Within r2SCAN, tetragonal Sr3Ru2Tc2O12 (space group P-4, No. 81) is found to have a unit cell volume of 236.0 Å³ and a number of atoms in the cell of 19. cubic Li2MgGa (space group F-43m, No. 216) was studied in PBE, where its conventional cell volume equals 278.9 Å³, its number of atoms in the cell equals 16 and its volume per atom equals 17.43 Å³. cubic CuIn (space group Pm-3m, No. 221) was studied in SCAN, where its unit cell volume (2 atoms) equals 33.58 Å³. Within r2SCAN, monoclinic trisilicon tetranitride (space group C2/m, No. 12) is found to have a volume of the conventional unit cell of 678.2 Å³, a number of atoms in the cell of 56 and a volume per atom of 12.11 Å³. Within r2SCAN, monoclinic AgCuMnTe2 (space group Cc, No. 9) is found to have a conventional cell volume (Z = 4) of 531.4 Å³. YPaPt4 (space group I4mm) was studied in r2SCAN, where its volume of the unit cell equals 233.8 Å³, its number of atoms in the cell equals 12 and its volume per atom equals 19.48 Å³. hexagonal Mo6Mn6P7 (space group P-6, No. 174) was studied in PBE, where its volume of the conventional unit cell (19 atoms) equals 251.0 Å³ and its volume per atom equals 13.21 Å³. Within r2SCAN+rVV10, tetragonal dibarium nitride (space group I4/mcm, No. 140) is found to have a volume of the conventional unit cell of 408.8 Å³, a number of atoms in the cell of 12 and a volume per atom of 34.07 Å³.